## C<sub>8</sub>H<sub>6</sub>BrIN<sub>2</sub>O<sub>3</sub> in P-1, #2
r2SCAN+rVV10 results
mean Bader basin volume (C): 9.3 Å³
mean Bader basin volume (H): 5.9 Å³
mean Bader basin volume (O): 16.4 Å³
mean Bader basin volume (N): 10.4 Å³
mean Bader basin volume (I): 41.5 Å³
mean Bader basin volume (Br): 34.8 Å³